- hexagonal Pb [P6₃/mmc]: r2SCAN, harmonic, at constant volume constant-volume heat capacity at 298 K (r2SCAN, harmonic approximation) 24.8 J/(mol K); vs measured: Pb (Fm-3m): heat capacity 26 J/(mol K) (273 K)
- monoclinic Y₇Sc₄AlN₁₂ [Pm]: r2SCAN, harmonic, at constant volume constant-volume heat capacity at 298 K (r2SCAN, harmonic approximation) 478 J/(mol K)